DFT results

crystal, symmetry, method, remark, result
Bi2Ca7TeI6, "P-31m, #162", HSE06 hybrid DFT, -, volume of the unit cell (16 atoms) 618.6 Å³
Pt6Ni5Ta, "Cmmm, #65", r2SCAN meta-GGA, -, volume of the unit cell (Z = 2) 326.4 Å³
Au3K3P2, "R-3m, #166", r2SCAN+D4, -, "volume of the unit cell (hexagonal axes, Z = 3) 630.9 Å³"
Hf8Cr8CuAg7S32, "Fmm2, #42", HSE06 hybrid DFT, -, volume of the unit cell (224 atoms) 4558 Å³
In2Au8Ge, "Immm, #71", r2SCAN meta-GGA, -, volume of the unit cell 420.0 Å³; number of formula units Z 2; volume per atom 19.09 Å³
Al2InP2Sb, "Cm, #8", r2SCAN meta-GGA, -, volume of the unit cell 297.7 Å³; number of atoms in the cell 12
InNi6Sb, "P-6m2, #187", PET-OMat-S (machine-learned potential), -, volume of the unit cell 103.2 Å³; number of atoms in the cell 8
NbTaLiKO6, "R3, #146", DFT-LDA, -, "volume of the unit cell (hexagonal axes, 30 atoms) 355.9 Å³; volume per atom 11.86 Å³"
NbCo, Pnma, r2SCAN meta-GGA, -, volume of the unit cell 222.1 Å³; number of formula units Z 8
PtNiRh6, "Cmmm, #65", HSE06 hybrid DFT, doubtful, volume of the unit cell 217.9 Å³; number of formula units Z 2
SnHgCuAuS4, "I-4, #82", HISS+SOC, -, volume of the unit cell 357.9 Å³; number of atoms in the cell 16
SmRuGe, Pnma, r2SCAN meta-GGA, -, volume of the unit cell 231.1 Å³; number of formula units Z 4; volume per atom 19.26 Å³